Computed values

compound & symmetry & theory & result \\
\hline
CuMo6Te6 & C2/m & r2SCAN+rVV10 & Fermi-level DOS including spin-orbit effects 0.34 per eV per atom \\
Sr5Zn2Bi & I4/mcm & r2SCAN & Fermi-level DOS including spin-orbit effects 0.70 per eV per atom \\
RhPt6Sn & P4/mmm & r2SCAN & Fermi-level DOS including spin-orbit effects 0.94 per eV per atom \\
ordered Ta2.2Nb0.8B4 & Immm & r2SCAN & Fermi-level DOS including spin-orbit effects 0.25 per eV per atom; atomisation energy per atom including spin-orbit effects 7.47 eV atom⁻¹ \\